We ran DFT-r2SCAN on GaI [No. 225] and found that its unit cell volume is 284.6 Å³ and its number of formula units Z is 4.

When MnIn31Te16S32 [Cm] is calculated with r2SCAN+rVV10, the unit cell volume (160 atoms) is 4930 Å³.

We ran DFT-r2SCAN on BMn2 [No. 180] and found that its unit cell volume (18 atoms) is 164.9 Å³ and its volume per atom is 9.160 Å³.

When RhSn4 [P3121] is calculated with DFT-r2SCAN, the unit cell volume (Z = 3) is 349.8 Å³.

When CaLiScIn [F-43m] is calculated with DFT-PBEsol, the unit cell volume (Z = 4) is 383.3 Å³.

When Ge3Pt4SiTi4 [No. 215] is calculated with mBEEF, the unit cell volume is 204.3 Å³, the number of formula units Z is 1 and the volume per atom is 17.02 Å³.

We ran r2SCAN+rVV10 on TlNpBr6 [C2/m] and found that its unit cell volume (Z = 2) is 566.2 Å³ and its volume per atom is 35.39 Å³.

When ZrTaPt8 [Cmmm] is calculated with DFT-PBEsol, the unit cell volume (Z = 2) is 313.2 Å³.

When C2CuInO6 [No. 148] is calculated with SevenNet-l3i5 (machine-learned potential), the unit cell volume (hexagonal axes) is 321.5 Å³, the number of formula units Z is 3 and the volume per atom is 10.72 Å³.

We ran DFT-r2SCAN on BRu [No. 194] and found that its unit cell volume is 40.32 Å³ and its number of formula units Z is 2.

We ran r2SCAN0 on F2Pd [No. 205] and found that its unit cell volume (12 atoms) is 150.1 Å³.

When As2Er3Te [No. 164] is calculated with r2SCAN+rVV10, the unit cell volume (6 atoms) is 149.1 Å³ and the volume per atom is 24.85 Å³.

We ran DFT-r2SCAN on Co15Fe2La2 [No. 166] and found that its unit cell volume (hexagonal axes, Z = 3) is 758.1 Å³.

We ran PET-OMAD-S+D3(BJ) (machine-learned potential) on AgN2NaO4 [No. 43] (remark: doubtful: it relaxed to a cell whose proportions differ from the given one's by over 8%) and found that its unit cell volume is 831.8 Å³, its number of formula units Z is 8 and its volume per atom is 13.00 Å³.

We ran DFT-r2SCAN on Cu2GeSe3 [No. 8] and found that its unit cell volume is 523.1 Å³ and its number of formula units Z is 4.

When Y3Cu2Ag [P4/mmm] is calculated with DFT-HSE06, the unit cell volume (6 atoms) is 133.7 Å³ and the volume per atom is 22.29 Å³.